Computed values

Task: estimate the PET-MAD-S 1.6 (machine-learned potential) result for WRbCl6 (space group #166).
Answer: conventional cell volume (hexagonal axes, Z = 3) 671.2 Å³

Q: What does PBE give for RuO2 (space group #136)?
A: The unit cell volume (6 atoms) is 64.54 Å³.

Q: What does r2SCAN+rVV10 give for MoTaTe4 (space group #38)?
A: The unit-cell volume is 320.1 Å³ and the number of atoms in the cell is 12.

Q: What does r²SCAN give for Ho2Pt8B (space group Amm2)?
A: The cell volume V (22 atoms) is 355.3 Å³.

Q: What does r2SCAN+SOC give for TaAl2C2 (space group #71)?
A: The unit-cell volume (10 atoms) is 118.5 Å³ and the volume per atom is 11.85 Å³.

Task: estimate the r2SCAN+U result for In10Fe4MnCu5O25 (space group #38).
Answer: unit-cell volume (Z = 2) 1141 Å³ and volume per atom 12.68 Å³

Task: estimate the r²SCAN result for CuPtMo5Nb (space group #25).
Answer: unit-cell volume (8 atoms) 122.7 Å³

Q: What does PBE give for OsTa2 (space group #12)?
A: The unit-cell volume (18 atoms) is 302.4 Å³ and the volume per atom is 16.80 Å³.